Simulation summary

- Al1 Mg2 Pd5 (space group Pbam, no. 55): HISS calculated bandgap energy 0.00 eV
- As2 Cu1 Ga3 Te2 (space group C2, no. 5): r2SCAN calculated bandgap energy 0.47 eV
- Al1 Br6 Fe1 (space group Cm, no. 8): HSE06 calculated bandgap energy 2.80 eV
- KTaO3 (space group Pm-3m), +2.4% shear strain between [001] and [110]: HSE06 calculated bandgap energy 3.52 eV [experiment: unstrained KTaO3 (perovskite, Pm-3m): band gap 3.5 eV]
- Li12 Mn2 O9 (space group P1, no. 1): HSE06 calculated bandgap energy 2.57 eV
- ordered In0.5Al0.5N (space group Pna21, no. 33), spin polarization neglected: r2SCAN+rVV10 calculated bandgap energy 2.04 eV [experiment: In0.5Al0.5N (alloy, wurtzite, P63mc): optical gap 2.56 eV (film, sputtered on sapphire, degenerate n-type 10^20-10^21 cm-3, Burstein-Moss shifted)]
- As7 Ge4 In1 Rb2 (space group Cm, no. 8): HSE06 calculated bandgap energy 0.09 eV
- Al1 Si1 Tc1 (space group P4/nmm, no. 129): HSE06 calculated bandgap energy 1.37 eV